[r²SCAN] UCuSn (space group P6₃/mmc, #194): intraband plasma frequency = 1.40 eV, square root of the mean-square Fermi velocity = 2.18 ×10⁵ m/s, electrical resistivity times electron MFP = 63.6 ×10⁻¹⁶ Ω m², lowest plasma frequency ω_p = 1.09 eV, maximum plasma energy ħω_p = 1.53 eV, figure of merit ρλ along the optimal transport axis = 56.8 ×10⁻¹⁶ Ω m²
[r²SCAN] Ti₂TaFe₃ (space group P4/mmm, #123): intraband plasma frequency = 3.55 eV, square root of the mean-square Fermi velocity = 3.72 ×10⁵ m/s, electrical resistivity times electron MFP = 15.7 ×10⁻¹⁶ Ω m², lowest plasma frequency ω_p = 1.88 eV, maximum plasma energy ħω_p = 4.13 eV, figure of merit ρλ along the optimal transport axis = 11.6 ×10⁻¹⁶ Ω m²
[r²SCAN] Sc7Au2Te2 (space group Imm2): intraband plasma frequency = 2.32 eV, square root of the mean-square Fermi velocity = 2.55 ×10⁵ m/s, electrical resistivity times electron MFP = 24.3 ×10⁻¹⁶ Ω m², lowest plasma frequency ω_p = 0.67 eV, maximum plasma energy ħω_p = 3.90 eV, figure of merit ρλ along the optimal transport axis = 8.75 ×10⁻¹⁶ Ω m²
[r²SCAN] NdCoAsO (space group P4/nmm, #129): intraband plasma frequency = 3.38 eV, square root of the mean-square Fermi velocity = 5.60 ×10⁵ m/s, electrical resistivity times electron MFP = 24.2 ×10⁻¹⁶ Ω m², lowest plasma frequency ω_p = 0.51 eV, maximum plasma energy ħω_p = 4.12 eV, figure of merit ρλ along the optimal transport axis = 16.3 ×10⁻¹⁶ Ω m²
[r²SCAN] ZnPtAsO6 (space group P-31c): intraband plasma frequency = 1.39 eV, square root of the mean-square Fermi velocity = 1.52 ×10⁵ m/s, electrical resistivity times electron MFP = 40.7 ×10⁻¹⁶ Ω m², lowest plasma frequency ω_p = 1.23 eV, maximum plasma energy ħω_p = 1.66 eV, figure of merit ρλ along the optimal transport axis = 30.4 ×10⁻¹⁶ Ω m²
[r²SCAN+rVV10] MgBi₂ (space group C2/m, #12): intraband plasma frequency = 5.69 eV, square root of the mean-square Fermi velocity = 9.37 ×10⁵ m/s, electrical resistivity times electron MFP = 15.7 ×10⁻¹⁶ Ω m², lowest plasma frequency ω_p = 2.94 eV, maximum plasma energy ħω_p = 8.00 eV, figure of merit ρλ along the optimal transport axis = 9.04 ×10⁻¹⁶ Ω m²
[r²SCAN] Mg₃PdCu₂In₃ (space group P6̄2m, #189): intraband plasma frequency = 5.99 eV, square root of the mean-square Fermi velocity = 8.81 ×10⁵ m/s, electrical resistivity times electron MFP = 13.0 ×10⁻¹⁶ Ω m², lowest plasma frequency ω_p = 5.87 eV, maximum plasma energy ħω_p = 6.23 eV, figure of merit ρλ along the optimal transport axis = 12.0 ×10⁻¹⁶ Ω m²
[r²SCAN] Mg₃Pd₇P₂ (space group Cmmm, #65): intraband plasma frequency = 3.84 eV, square root of the mean-square Fermi velocity = 5.12 ×10⁵ m/s, electrical resistivity times electron MFP = 18.9 ×10⁻¹⁶ Ω m², lowest plasma frequency ω_p = 3.63 eV, maximum plasma energy ħω_p = 4.01 eV, figure of merit ρλ along the optimal transport axis = 17.1 ×10⁻¹⁶ Ω m²